Simulation summary

HSE06 predicts that Ga substituting for Si at the TiN(001)/Si(001) interface (areal density 1.35 × 10¹⁴ cm⁻²) (remark: an idealized interface; the same calculation in r2SCAN failed its lab check) has an E(Si site, interior of Si) − E(main interface site) of 1.45 eV, a solute energy relative to the main interface site (Si site, third atomic layer on the Si side) of 0.80 eV and an energy with respect to the main interfacial site when replacing Si in the first atomic layer of silicon of 0.00 eV.
HSE06 predicts that NiGe(212)/Ge(001) interface with Al substituted for Ge (areal density 1.55 × 10¹⁴ cm⁻²) (remark: the contact is strongly strained; an idealized interface; the same calculation in r2SCAN failed its lab check) has an E(Ge site, interior of Ge) − E(main interface site) of 1.09 eV, a solute energy relative to the main interface site (Ge site, third atomic layer on the Ge side) of 0.61 eV, an E_rel (Ge site, NiGe atomic layer 2, main interface site = 0) of 0.00 eV and an energy at the Ge site in bulk NiGe relative to the main interface site of 0.14 eV.
r²SCAN predicts that N_Ge or N_Si substitutional defect at the Ti5Si3(0001)/Si0.5Ge0.5(111) interface (areal density 1.88 × 10¹⁴ cm⁻²) (remark: another sort of site lies lower; the contact is strongly strained; a lone dopant may differ; an idealized interface; this method failed its lab check) has an energy at the Ge site in bulk Si0.5Ge0.5 relative to the main interface site of 4.28 eV, an energy at the Si site in bulk Si0.5Ge0.5 relative to the main interface site of 4.25 eV, an E_rel of an interstitial in the Si0.5Ge0.5 interior vs. the main interface site of 3.53 eV, an E(Si site, 6th atomic layer of Si0.5Ge0.5) − E(main interface site) of 4.13 eV, an energy on the Si site in the third Si0.5Ge0.5 atomic layer relative to the main interface site of 3.19 eV and an E(Ge site, 1st atomic layer of Si0.5Ge0.5) − E(main interface site) of 1.93 eV.
r²SCAN predicts that S substituting for Ge at the NiGe(001)/Ge(001) interface (areal density 1.03 × 10¹⁴ cm⁻²) (remark: the contact is strongly strained; an idealized interface; this method failed its lab check) has an E(Ge site, interior of Ge) − E(main interface site) of 2.15 eV, an energy change on moving the dopant from the main interface site to the Ge lattice site in the seventh atomic layer on the Ge side of 1.91 eV, a solute energy relative to the main interface site (Ge site, third atomic layer on the Ge side) of 0.72 eV, an energy with respect to the main interfacial site when replacing Ge in the first atomic layer of germanium of 0.16 eV, an interfacial interstitial energy relative to the main interface site of -0.02 eV and a relative defect energy of X_Ge in the interface, referred to the main interface site of 0.02 eV.